| Compound | Space group | System | Method | Remark | Result | measured |
|---|---|---|---|---|---|---|
| film of monoclinic Ni3Sn4(001) on cubic BAs(110) | - | - | r2SCAN+rVV10 | this method failed a lab check: work of separation | interfacial work of separation 1.36 J m-2 | - |
| orthorhombic LaAsTe(001)/rhombohedral MgTiO3(0001) | - | - | r2SCAN+rVV10 with HSE06 band edges | - | VBO (LaAsTe relative to MgTiO3) 4.55 eV; CBO (LaAsTe relative to MgTiO3) -0.27 eV | - |
| Pt3Ba/a-Al2O3 | - | - | r2SCAN meta-GGA | a learned potential made the glass | metal work function after separation from the dielectric 2.00 eV; unrelaxed Wad 1.23 J m-2 | - |
| Sr2SnS3F2 | Pnma | - | r2SCAN meta-GGA | - | Vzz(F) -0.24 ×10²¹ V/m²; electric field gradient asymmetry η at the fluorine nucleus 0.06 | - |
| Sr3Mg2Au4 | C2/m | - | r2SCAN meta-GGA | - | electronic density of states at the Fermi level N(EF) 0.50 per eV per atom | - |
| gamma-TiAl | - | - | time-dependent r2SCAN | - | energy loss at the strongest EEL peak by time-dependent density functional theory 16.8 eV | - |
| film of cubic TiW(100) [bcc (100)] on orthorhombic OsAs2(101) | - | - | r2SCAN+rVV10 | - | shortest interfacial contact distance 2.51 Å; interfacial dipole -0.65 eV | - |
| Hg(HF2)2 | Fddd, No. 70 | - | r2SCAN meta-GGA | - | calculated energy band gap 3.31 eV | - |
| SrMg3Zn2 | P6/mmm | - | r2SCAN meta-GGA | - | spectral reflectance R(λ) at 450 nm 72 %; spectral reflectance R(λ) at 550 nm 73 %; spectral reflectance R(λ) at 633 nm 79 %; spectral reflectance R(λ) at 650 nm 80 % | - |
| (001) Sr2Nb5O9 surface | P4/mmm, No. 123 | terminated by half a plane of Sr over O | r2SCAN meta-GGA | - | electron work function 3.80 eV | - |
| SbAsO4 | P21/m, No. 11 | - | r2SCAN+rVV10 | - | elastic shear modulus 21.7 GPa; modulus of elasticity in tension 54.7 GPa; Poisson's ratio σ 0.26; theoretical density 4.94 g/cc; bulk modulus 32.6 GPa; Ranganathan–Ostoja-Starzewski anisotropy index 4.0 | - |
| Cu6GaSn | Pmm2, No. 25 | - | r2SCAN meta-GGA | - | minimum Cu–Cu interatomic distance 2.54 Å; NN Cu–Ga separation 2.59 Å; NN Cu–Sn separation 2.67 Å | - |
| RbCuTe | P-6m2 | - | r2SCAN meta-GGA | - | calculated lowest direct band-gap energy E_dir 0.973 eV | - |
| Sr2SnGeTe4 | P2/m | - | HSE06 hybrid DFT | - | calculated direct band gap 1.69 eV; calculated band gap with SOC 1.55 eV; calculated spin-orbit-corrected direct band-gap energy 1.55 eV | - |
| K2NaNpSe4 | P2/m, No. 10 | - | HSE06 hybrid DFT | - | calculated direct band gap 1.07 eV | - |
| SrSnV2O8 | P-3m1, No. 164 | - | r2SCAN meta-GGA | - | energy above hull (E_hull) 33 meV/atom; cohesive energy per atom 5.65 eV/atom; theoretical density 3.93 g/cc; energy of formation including the spin-orbit interaction -2.559 eV/atom | - |
| FePt2Pd | Pmmm | - | rVV10 | without LO-TO splitting | highest phonon wavenumber at q = 0 (without LO–TO splitting) 202 cm⁻¹ | - |
| CuAl2Se3S | P1, No. 1 | - | HSE06 hybrid DFT | - | calculated direct band gap 0.81 eV | - |
| LaNiZn | C2/m, No. 12 | - | r2SCAN meta-GGA | - | zinc 3d occupation number per atom 9.9; EF-referenced center of mass of the occupied Zn 3d partial DOS -7.28 eV | - |
| La(111) on TaC(001) (rock salt structure) | - | - | r2SCAN+rVV10 | - | interfacial work of separation 2.57 J m-2; work of adhesion Wad (at most 2γ_metal) 1.70 J m-2; angle of contact 0 °; interface spacing 2.50 Å | - |
| Pa2N3Cl | C2/m, No. 12 | at a temperature of 600 K | r2SCAN+rVV10 | - | lattice thermal conductivity 3.1 W/m·K; isotopically pure lattice thermal conductivity 3.1 W/m·K; phonon thermal conductivity for a grain size of 100 nm 2.5 W/m·K; lattice thermal diffusivity 1.4 mm²/s; volumetric heat capacity at constant volume 2.26 MJ/(m³ K); heat-capacity-weighted phonon–phonon linewidth in per cent of frequency 3.6 | - |
| MnRhSi | Pnma, No. 62 | - | r2SCAN meta-GGA | - | plasma frequency 3.25 eV; Fermi-surface rms average of vF 4.62 ×10⁵ m/s; electrical resistivity times electron MFP 23.6 ×10⁻¹⁶ Ω m²; smallest principal plasma frequency 3.05 eV; plasma frequency along the direction where it is highest 3.50 eV; best-axis ρλ 20.0 ×10⁻¹⁶ Ω m² | - |
| SrLaMnO4 | I4mm, No. 107 | - | r2SCAN+U | - | mean Bader charge on strontium atoms 1.59 e; mean Bader charge on lanthanum atoms 2.10 e; mean Bader charge on manganese atoms 1.78 e; mean Bader charge on oxygen atoms -1.37 e | - |
| HgCd6SeTe6 | R3m, No. 160 | - | PET-OMat-S+D3(BJ) (machine-learned potential) | - | min. optical phonon freq. at Γ (imag. as negative) 12.27 cm⁻¹; isotropic average of the lattice thermal conductivity tensor at 300 K 1.617 W/m·K; κL perpendicular to c at 300 K 1.656 W/m·K; c-axis component of the lattice thermal conductivity tensor at 300 K 1.540 W/m·K; direction-averaged lattice contribution to the thermal conductivity at 300 K with every element isotopically pure 1.630 W/m·K | - |
| FeC6N6H4 | P21/c | - | r2SCAN+rVV10 | - | energy above hull (E_hull) 376 meV/atom; cohesive energy per atom 5.04 eV/atom; theoretical density 1.62 g/cc | - |
| Zn5SeS4 | I-4m2 | (001) surface, ending in half a plane of Zn over S, Zn and Se, from the bulk band edges | HSE06 hybrid DFT | - | surface electron affinity (EA) 3.06 eV | - |
| MoB | I41/amd, No. 141 | - | r2SCAN meta-GGA | - | elastic shear modulus 218 GPa; modulus of elasticity in tension 534 GPa | Young's modulus = 345 GPa (α, 298 K) |
| NaEu2Se3 | Immm, No. 71 | - | r2SCAN+rVV10 | - | plasma frequency 1.00 eV; Fermi-surface rms average of vF 0.91 ×10⁵ m/s; electrical resistivity times electron MFP 53.7 ×10⁻¹⁶ Ω m²; smallest principal plasma frequency 0.74 eV; plasma frequency along the direction where it is highest 1.16 eV; best-axis ρλ 41.6 ×10⁻¹⁶ Ω m² | - |
| Li2HgGeS2Se2 | C2, No. 5 | - | r2SCAN meta-GGA | - | min. optical phonon freq. at Γ (imag. as negative) 45.32 cm⁻¹; ⟨ε∞⟩ 5.950; n_avg (long-wavelength limit, mean over directions) 2.439 | - |
| HfNi2Al5 | I4/mmm | -4.5% biaxial strain in the (001) plane | r2SCAN meta-GGA | - | out-of-plane strain ε⊥ for the (001) orientation 3.340 % | - |
| BaAg6In6 | Immm | - | r2SCAN meta-GGA | - | mean Bader charge on barium atoms 1.16 e; mean Bader charge on silver atoms -0.29 e; mean Bader charge on indium atoms 0.09 e | - |
| Mg2SbN3 | C2/m, No. 12 | - | r2SCAN meta-GGA | - | magnetic moment 0.00 μ_B/atom | - |